{"formula": "SrMg2Ag4", "sg": "I4/mmm", "xc": "HSE12s", "conventional cell volume (Z = 2) [Å³]": 309.2, "volume per atom [Å³]": 22.08}